Calculated properties

- Zn4AuCa in Cmcm, orthorhombic: DFT (r2SCAN) total DOS at the Fermi energy calculated with SOC 0.44 per eV per atom
- Al2CuCoAg2Ti2 in P-4m2, tetragonal: DFT (r2SCAN) (remark: doubtful) C44 86.82 GPa, highest spin magnetic moment among all atomic sites 1.593 μ_B, element-resolved orbital moment for the most magnetic element 0.058 μ_B, Poisson's ratio νH in the Hill approximation 0.366, vL (polycrystal) 5.281 km s⁻¹, transverse elastic wave velocity in the polycrystal 2.427 km s⁻¹